{"formula": "TiNbSi2As2", "sg": "P4mm", "xc": "r²SCAN", "smallest silicon–silicon separation d_min [Å]": 2.46, "shortest Ti–As bond length [Å]": 2.65, "shortest Nb–As bond length [Å]": 2.69, "shortest Nb–Si bond length [Å]": 2.69}
{"formula": "orthorhombic Ba₃O₆V", "sg": "#36", "xc": "r²SCAN", "average volume per atom [Å³/atom]": 20}
{"formula": "orthorhombic IrNi₅", "sg": "#65", "xc": "SevenNet-l3i5 (machine-learned potential)", "softest optical mode frequency at q = 0 (negative if unstable) [cm^-1]": 130.7}
{"formula": "Cmcm NiB(010) on Fm-3m SrSe(100)", "xc": "r2SCAN+rVV10", "remark": "this method failed a lab check: work of separation", "interface separation energy [J/m^2]": 0.808}